DFT results

Q: What does GGA-PBEsol give for PbO2 in Pnma?
A: The unit cell volume is 160.6 Å³ and the number of formula units Z is 4.

Task: estimate the r²SCAN result for PdPt2AgO6 in Cmmm.
Answer: unit cell volume 234.4 Å³ and number of atoms in the cell 20

Q: What does PET-MAD-S 1.6 (machine-learned potential) give for Cu2Au3Ge in Cmmm (remark: doubtful: it relaxed to a cell whose proportions differ from the given one's by over 8%)?
A: The unit cell volume is 185.9 Å³ and the number of atoms in the cell is 12.

Q: What does GGA-PBEsol give for L12 Ni3Co?
A: The unit cell volume (4 atoms) is 41.59 Å³.

Task: estimate the GGA-PBEsol result for V3MoN4 in P-6m2.
Answer: unit cell volume 70.05 Å³ and number of formula units Z 1

Task: estimate the SG4 result for CsK2Tl3I6 in Cm.
Answer: unit cell volume (24 atoms) 1078 Å³

Q: What does vdW-DF3-opt2 give for rock-salt SrS in Fm-3m?
A: The unit cell volume is 215.2 Å³, the number of formula units Z is 4 and the volume per atom is 26.90 Å³.

Q: What does MS1 give for Zn2SnGePAs3 in P1 (remark: doubtful: the cell isn't fully relaxed)?
A: The unit cell volume (8 atoms) is 187.1 Å³.

Task: estimate the MACE-MPA-0 (machine-learned potential) result for Hf2PtNiGe2 in R3m.
Answer: unit cell volume (hexagonal axes) 327.9 Å³ and number of formula units Z 3

Task: estimate the LDA result for BAlSb2 in R3m.
Answer: unit cell volume (hexagonal axes, Z = 3) 273.1 Å³ and volume per atom 22.76 Å³

Task: estimate the HSE result for SrCaCuN in Cmcm.
Answer: unit cell volume (16 atoms) 346.4 Å³

Task: estimate the GGA-PBEsol result for InGaNSb in R3m.
Answer: unit cell volume (hexagonal axes, Z = 3) 256.8 Å³

Task: estimate the rVV10 result for Sn4SSe7 in Cm.
Answer: unit cell volume 639.2 Å³ and number of formula units Z 2

Task: estimate the GGA-PBEsol result for La3SnN2 in I4/mmm.
Answer: unit cell volume 285.3 Å³ and number of atoms in the cell 12

Q: What does GGA-PBEsol give for FeCo4Cu3 in Pmmm?
A: The unit cell volume (8 atoms) is 86.82 Å³.

Q: What does PET-OMat-S (machine-learned potential) give for HfAu4Zn in P-1?
A: The unit cell volume is 107.2 Å³, the number of formula units Z is 1 and the volume per atom is 17.87 Å³.

Q: What does GGA-PBEsol give for Sr2AuCu in P21/m?
A: The unit cell volume (8 atoms) is 221.9 Å³ and the volume per atom is 27.74 Å³.

Q: What does r²SCAN give for NbO(PO4) in Cc?
A: The unit cell volume is 360.1 Å³, the number of formula units Z is 4 and the volume per atom is 12.86 Å³.

Task: estimate the r²SCAN result for Hf2ZrNbN4 in I-4m2.
Answer: unit cell volume 184.1 Å³ and number of formula units Z 2

Task: estimate the HISS result for V3Cr in P4/mmm.
Answer: unit cell volume 49.77 Å³ and number of atoms in the cell 4

Task: estimate the MACE-MPA-0 (machine-learned potential) result for GaAl2Sb3 in Imm2.
Answer: unit cell volume (Z = 2) 358.6 Å³

Task: estimate the HSE result for CoAgPtNiAl4 in Pmmm (remark: doubtful: it relaxed to a cell whose proportions differ from the given one's by over 8%).
Answer: unit cell volume (8 atoms) 108.1 Å³

Q: What does r²SCAN give for Zn4Si in I4/m?
A: The unit cell volume (Z = 2) is 145.8 Å³.

Task: estimate the GGA-PBEsol result for CuIn2PSe2 in I-4m2.
Answer: unit cell volume (12 atoms) 294.3 Å³